Crystal; Space group; System; Method; Remark; Result
PdSnS; Pca2_1; evaluated at temperature T = 300 K; r2SCAN meta-GGA; -; "frequency below which heat is carried in 100 nm grains (50%) 63 cm-1; frequency below which heat is carried in 100 nm grains (90%) 111 cm-1"
NaZrPO5; C2/c; -; r2SCAN meta-GGA; -; mean electron effective mass 1.44 electron masses
P63/mmc Ru(10-10) on Pmmn Cu3Al(100), fit 3; -; -; r²SCAN+rVV10; -; "work of separation 4.42 J/m²; shortest distance across 2.52 Å; contact potential 0.0561 eV"
Sr6TiO8; Fm-3m; Ti-on-Sr antisite (Ti_Sr), at the allowed chemical potentials that minimize its formation energy; r²SCAN with HSE06 band edges; further charges may be stable; "formation energy with Fermi level at valence band top (charge +2) -5.98 eV; formation energy with Fermi level at valence band top (charge +1) -2.21 eV; formation energy with Fermi level at valence band top (charge 0) 1.99 eV"
(1 1 0)-oriented Ga2TeSe2 surface; I4_1md; terminated by a half-occupied layer of Se, with Ga beneath, from the bulk band edges; r²SCAN+rVV10; -; surface ionization energy 5.64 eV
ErPd3S4; Pm-3n; -; r2SCAN meta-GGA; -; "elastic constant (C11) 176 GPa; elastic constant (C12) 89.5 GPa; elastic constant (C44) 19.6 GPa"
AcIn2PuTe4; P2/m; -; r²SCAN+rVV10; -; "electron density of states mass 16 m_e; effective density of conduction states at 300 K 1.7e+21 per cm³; distance to the next conduction band of its spin 0.00 eV; hole mass 0.51 m_e; hole density of states mass 0.51 m_e; effective density of valence states at 300 K 9.2e+18 per cm³"
amorphous InGeSe (atomic ratio In:Ge:Se = 13:25:62); -; -; r²SCAN+rVV10; a learned potential made the glass; "electronic dielectric constant 7.56; static dielectric constant 15.5"
Sr3Au4Ga2; C2/m; -; r2SCAN meta-GGA; -; "shear modulus 19.7 GPa; Young's modulus 52.7 GPa; Poisson ratio 0.34; density 8.91 g/cm³; hydrostatic bulk modulus 53.8 GPa; universal anisotropy index 0.57"
C7H12Cl2O; P-1; -; r²SCAN+rVV10 shifted to the HSE06 gap; -; "refractive index at 589 nm (at 40° from b) 1.57; refractive index at 589 nm (at 44° from a) 1.63; refractive index at 589 nm (at 49° from a) 1.65"
C-type CrP3O9; Cc; -; r²SCAN+U; -; hole mass (at 8° from the normal to the bc plane) 2.5 m_e
Rb2B2S5; Pnma; -; r²SCAN+rVV10; -; "hole mass (along c) 2.1 m_e; hole mass (along a) 3.4 m_e; hole mass (along b) 25 m_e"
(0 2 1)-oriented W5Mo surface; Cmmm; terminated by a half-occupied layer of Mo, with W beneath; r2SCAN meta-GGA; -; tensile surface stress averaged over directions 3.4 N/m
Sc4Sb2TeSe; P2/m; -; r2SCAN meta-GGA; -; "shear modulus 43.3 GPa; Young's modulus 108 GPa; Poisson ratio 0.25; density 5.40 g/cm³; hydrostatic bulk modulus 71.1 GPa; universal anisotropy index 0.84"
(0 1 0)-oriented double perovskite Sr2InTaO6 surface; -; O-terminated, with O and SrO beneath; r2SCAN meta-GGA; -; surface energy 1.38 J/m²
Zn2In2S5; R3m; conduction electrons; r²SCAN with spin–orbit coupling; The undoped crystal's own electrons and holes change the coefficient by 10 μV/K or more up to 10¹⁸ per cm³ at 600 K and up to 10¹⁹ at 900 K, and the second set's often at heavier doping and lower temperature too. Those values hang on the gap, and on giving electrons and holes the same relaxation time. r2SCAN usually makes a gap too narrow. HSE06 gives these bands a gap of 0.85 eV; "Seebeck coefficient at 900 K (doping 1e+18 per cm³) -137 μV/K; Seebeck coefficient at 900 K (doping 1e+19 per cm³) -196 μV/K; Seebeck coefficient at 900 K (doping 1e+20 per cm³) -99 μV/K"